Simulation summary

Q: What does MACE-MPA-0 (machine-learned potential) give for Al4CuCo2 (space group I4/mmm, No. 139)?
A: The cell volume V (14 atoms) is 188.9 Å³ and the volume per atom is 13.49 Å³.

Task: estimate the vdW-DF-cx result for In2GeTe (space group I-42d, No. 122).
Answer: cell volume V (Z = 4) 533.2 Å³ and volume per atom 33.32 Å³

Q: What does r2SCAN+rVV10 give for ZnMg2Te3 (space group Cmc2_1, No. 36)?
A: The cell volume V is 759.1 Å³, the number of atoms in the cell is 24 and the volume per atom is 31.63 Å³.

Q: What does PBEsol give for SnAuAg (space group R-3m, No. 166)?
A: The cell volume V (hexagonal axes, Z = 6) is 378.3 Å³.

Task: estimate the vdW-DF3-opt2 result for Mg4TeSe2S (space group P-4m2, No. 115).
Answer: cell volume V (8 atoms) 216.4 Å³

Q: What does r2SCAN give for Si2C3 (space group I-4m2, No. 119)?
A: The cell volume V is 188.3 Å³ and the number of formula units Z is 4.

Task: estimate the r2SCAN result for AuNiZrSi2 (space group I-4m2, No. 119).
Answer: cell volume V 152.7 Å³ and number of atoms in the cell 10

Task: estimate the rev-vdW-DF2 result for NbGe2 (space group I4/mmm, No. 139).
Answer: cell volume V (Z = 2) 98.01 Å³

Task: estimate the r2SCAN result for BiNi2InO6 (space group R3).
Answer: cell volume V (hexagonal axes) 343.8 Å³ and number of atoms in the cell 30

Task: estimate the r2SCAN result for Be2YEu2Si4 (space group Cmmm, No. 65).
Answer: cell volume V 339.8 Å³ and number of formula units Z 2

Q: What does r2SCAN+rVV10 give for Bi2O2(SO4) (space group C2/c)?
A: The cell volume V is 464.8 Å³, the number of atoms in the cell is 36 and the volume per atom is 12.91 Å³.

Task: estimate the r2SCAN result for K2PdAs2 (space group Cmcm).
Answer: cell volume V (20 atoms) 563.6 Å³ and volume per atom 28.18 Å³